DFT results

Compound; Symmetry; Theory; ΔE_hull [meV per atom]; Cohesive energy [eV per atom]; Density of states at the Fermi level [per eV per atom]; Unrenormalized Sommerfeld coefficient γ0 [mJ/(mol K²)]; Density [g/cm3]
orthorhombic YGa; Cmcm, orthorhombic; r2SCAN meta-GGA; 0.0; 4.24; 0.53; 2.52; 5.51